Computed values

compound, symmetry, case, method, result
(100)-oriented tetragonal SrPd2Sb2 surface, P4/nmm, SrPd2Sb2 termination above SrPd2Sb2, r2SCAN, Δz of surface Sr (positive away from the slab center) -0.17 angstrom; Δz of surface Sb (positive away from the slab center) 0.19 angstrom
(110)-oriented orthorhombic BaSi2O2N2 surface, Pbcn, SiN termination above O, r2SCAN, Δz of surface N (positive away from the slab center) -0.01 angstrom; Δz of surface Si (positive away from the slab center) -0.25 angstrom
Y4N2Te3, P21/c, "(100) surface, ending in Te over Te and Y", r2SCAN+rVV10, Δz of surface Te (positive away from the slab center) -0.11 angstrom
Ba10Bi4O3, I4/mmm, "(103) surface, ending in half a plane of Ba over BaO", r2SCAN+rVV10, Δz of surface Ba (positive away from the slab center) 0.00 angstrom
Ca2AgFeO3Se, P4/nmm, "(102) surface, ending in half a plane of O over Fe, half a plane of O and Ca", r2SCAN, Δz of surface O (positive away from the slab center) -0.09 angstrom
(010)-oriented orthorhombic SrSiO3 surface, P2_12_12_1, O termination above O, r2SCAN, Δz of surface O (positive away from the slab center) -0.44 angstrom
Co3Ni7, C2/m, "(010) surface, ending in Co3Ni7 over Co3Ni7", r2SCAN, Δz of surface Co (positive away from the slab center) 0.00 angstrom; Δz of surface Ni (positive away from the slab center) -0.06 angstrom
Y3InO6, R-3, "(14-50) surface, ending in O over YO", r2SCAN, Δz of surface O (positive away from the slab center) -0.14 angstrom
(100)-oriented orthorhombic Ho3CrB7 surface, Cmcm, Ho3CrB7 termination above Ho3CrB7, r2SCAN, Δz of surface Ho (positive away from the slab center) 0.16 angstrom; Δz of surface Cr (positive away from the slab center) 0.03 angstrom
(010)-oriented orthorhombic Ba3Sc(CO3)F7 surface, Cmcm, Sc termination above 4 F and 2 Ba, r2SCAN, Δz of surface Sc (positive away from the slab center) -0.34 angstrom
LiCoF4, P21/c, "(001) surface, ending in F over F and LiCo", r2SCAN+U, Δz of surface F (positive away from the slab center) -0.04 angstrom
(10-11)-oriented hexagonal Mn3Sn2Ge surface, P6/mmm, a half layer of Mn termination above Sn, r2SCAN, Δz of surface Mn (positive away from the slab center) -0.04 angstrom
(001)-oriented orthorhombic YbPdGa surface, Pnma, Yb termination above Pd, r2SCAN, Δz of surface Yb (positive away from the slab center) -0.06 angstrom
(100)-oriented tetragonal SrPdF4 surface, I4/mcm, 2 F termination above SrPd, r2SCAN, Δz of surface F (positive away from the slab center) -0.07 angstrom
(001)-oriented tetragonal TaCo4Ga3 surface, I4/mmm, a half layer of Ga termination above 2 Co, r2SCAN, Δz of surface Ga (positive away from the slab center) -0.21 angstrom
(021)-oriented orthorhombic YSc4O surface, Cmcm, Sc termination above Sc and ScO, r2SCAN, Δz of surface Sc (positive away from the slab center) 0.06 angstrom